DFT results

Calculations on conduction electrons in In4As3P (P-43m, No. 215) with r2SCAN + spin-orbit coupling (remark: The undoped crystal's own electrons and holes change the coefficient by 10 μV/K or more up to 10¹⁸ per cm³ at 900 K, and the second set's often at heavier doping and lower temperature too. Those values hang on the gap, and on giving electrons and holes the same relaxation time. r2SCAN usually makes a gap too narrow. HSE06 gives these bands a gap of 0.57 eV) yield a peak τ-scaled power factor σS²/τ at 300 K of 0.59 ×10¹⁰ W/(m K² s), a peak τ-scaled power factor σS²/τ at 600 K of 1.7 ×10¹⁰ W/(m K² s) and a peak τ-scaled power factor σS²/τ at 900 K of 3.4 ×10¹⁰ W/(m K² s).
With r2SCAN + spin-orbit coupling, we obtain for conduction electrons in C2H6BaN8O4 (C2/c, No. 15) a peak τ-scaled power factor σS²/τ at 300 K of 9.4 ×10¹⁰ W/(m K² s), a peak τ-scaled power factor σS²/τ at 600 K of 12 ×10¹⁰ W/(m K² s) and a peak τ-scaled power factor σS²/τ at 900 K of 12 ×10¹⁰ W/(m K² s).
Calculations on free holes in C12H12CdCl2N2O2 (P-1, No. 2) with r2SCAN + spin-orbit coupling yield a peak τ-scaled power factor σS²/τ at 300 K of 6.0 ×10¹⁰ W/(m K² s), a peak τ-scaled power factor σS²/τ at 600 K of 7.8 ×10¹⁰ W/(m K² s) and a peak τ-scaled power factor σS²/τ at 900 K of 8.2 ×10¹⁰ W/(m K² s).
With r2SCAN + spin-orbit coupling, we obtain for conduction electrons in davidlloydite (Zn3(AsO4)2·4H2O) a peak τ-scaled power factor σS²/τ at 300 K of 2.7 ×10¹⁰ W/(m K² s), a peak τ-scaled power factor σS²/τ at 600 K of 7.5 ×10¹⁰ W/(m K² s) and a peak τ-scaled power factor σS²/τ at 900 K of 13 ×10¹⁰ W/(m K² s).